{"formula": "tetragonal Fe₅Co₃Mn₂ intermetallic", "sg": "No. 123", "xc": "LDA", "remark": "another spin order may be lower", "net moment [μB/formula unit]": 18.45}
{"formula": "tetragonal gadolinium rhodium nickel silicide GdRh₂Ni₈Si₂", "sg": "No. 129", "xc": "PBE+U", "remark": "another spin order may be lower", "total moment μ_tot [μB per formula unit]": 6.60}